DFT results

Within DFT-PBEsol, chalcopyrite copper gallium telluride (+3% axial strain in the [100] direction) (remark: doubtful: the gap is so narrow that the bands may be inverted) is found to have an electron effective mass of 0.03 m_e.

MgYPd4 (F-43m) was studied in HSEsol, where its bulk modulus equals 137 GPa.